Calculated properties

- Tb3Fe5O12 (Ia-3d): HSE06 hybrid DFT (remark: 4f levels left out) computed electronic band gap 3.19 eV
- Ti$_4$InC$_2$P(11$\bar{2}$0) slab (P$\bar{6}$m2), 6.2 Å film: HSE06 hybrid DFT computed electronic band gap 0.00 eV